First-principles data

Within r2SCAN meta-GGA, rhombohedral CdHg6Se7 [R3m] is found to have a theoretical density of 7.527 g cm⁻³, a ⟨d_NN⟩ of 2.673 Å, an a-axis length of 4.369 Å, a lattice parameter c of 74.82 Å and an average nearest-neighbor distance at the 4-coordinate Se site of 2.674 Å.

trigonal Lu2O2S [P-3m1] was studied in HSE06 hybrid DFT, where its maximum directional lattice thermal conductivity κ_lat at T = 300 K with the HSE06 hybrid functional equals 15.67 W/m·K.

A chlorine dopant on an oxygen site in orthorhombic BaLu2O4 [Pnma] (crystallographic site 4c, frac. coords. [0.29, 0.25, 0.85]) was studied in HSE06 hybrid DFT, where its trap level E_t − E_v (+/0) equals 4.69 eV and its donor ionization energy (+/0) equals 0.03 eV.

orthorhombic BaVO3Cl [Pnma] was studied in r2SCAN meta-GGA, where its E above hull equals 0.0 meV per atom, its crystal binding energy relative to isolated atoms equals 5.64 eV/atom and its theoretical density equals 4.41 g cm⁻³.